Computed values

CmAt3 (space group R-3); r2SCAN+rVV10 shifted to the HSE06 gap; refractive index at 589 nm (across c): 2.30; refractive index at 589 nm (along c): 2.26
Ca2CoIr3Ga4 (space group P-4m2); r²SCAN; net magnetic moment: 0.0 μB per atom